When rock-salt ScN (Fm-3m) is calculated with DFT (PBE), the cell volume (8 atoms) is 91.89 Å³. When AuCuSn$_2$ (P$\bar{3}$m1, No. 164) is calculated with DFT (PBEsol), the cell volume is 81.27 Å³ and the number of formula units Z is 1. We ran r2SCAN+rVV10 on Ag$_3$AuI$_8$ (C2/m, No. 12) and found that its cell volume is 818.4 Å³ and its number of atoms in the cell is 24. When RhAsS (P213) is calculated with r2SCAN+rVV10, the cell volume is 194.2 Å³ and the number of atoms in the cell is 12. When Fe5Co4Pd (P4/m) is calculated with EAM (force field), the cell volume (Z = 1) is 116.9 Å³. We ran DFT (r2SCAN) on NaCu$_2$TaS$_4$ (Ama2, No. 40) and found that its cell volume is 770.2 Å³ and its number of formula units Z is 4. When La$_2$Pt$_3$Ge (Fmmm, No. 69) is calculated with DFT (r2SCAN), the cell volume is 1098 Å³ and the number of formula units Z is 8. When Ca2Pt2Cu (Immm) is calculated with DFT (r2SCAN), the cell volume (10 atoms) is 203.0 Å³.